First-principles data

Within r2SCAN, ordered CsGe0.5Si0.5 in P-42m, #111 is found to have a unit cell volume (16 atoms) of 834.2 Å³.

Within PBEsol, Cu4Cl2IBr in I-4, #82 is found to have a unit cell volume of 342.2 Å³, a number of formula units Z of 2 and a volume per atom of 21.39 Å³.

Within SevenNet-0 (machine-learned potential), Ti2ZnN in P63/mmc is found to have a unit cell volume of 104.2 Å³ and a number of atoms in the cell of 8.

Ba2(NO2)(OH)3 in Amm2, #38 was studied in HSE06+D3, where its unit cell volume (Z = 2) equals 302.5 Å³.

Within PBEsol, In3Al3P2As4 in Cm, #8 is found to have a unit cell volume (24 atoms) of 588.3 Å³.

Within LDA, Ni2InAs in Pmn2_1, #31 is found to have a unit cell volume (8 atoms) of 114.4 Å³.

CuAg8 in I4/mmm, #139 was studied in r2SCAN, where its unit cell volume (18 atoms) equals 299.7 Å³.

Within r2SCAN, SrLa7Ni4Se8S8 in Cm, #8 is found to have a unit cell volume of 1277 Å³, a number of atoms in the cell of 56 and a volume per atom of 22.80 Å³.

C22H25Br2NO2S2Pb in P-1, #2 was studied in r2SCAN+D3(BJ), where its unit cell volume (110 atoms) equals 1254 Å³.

CsRbPdSe2 in Imm2, #44 was studied in r2SCAN+rVV10, where its unit cell volume equals 304.1 Å³ and its number of atoms in the cell equals 10.

CaPbZr2O6 in I-42m, #121 was studied in PBEsol, where its unit cell volume (Z = 2) equals 268.1 Å³.

KTlBa2Br6 in R3 was studied in PET-OMAD-S (machine-learned potential), where its unit cell volume (hexagonal axes) equals 1234 Å³, its number of formula units Z equals 3 and its volume per atom equals 41.12 Å³.